When tetragonal Al2InPAs2 [I-4m2] is calculated with GFN1-xTB (tight binding), the lowest optical phonon at the zone centre (negative if imaginary) is 25.57 cm⁻¹.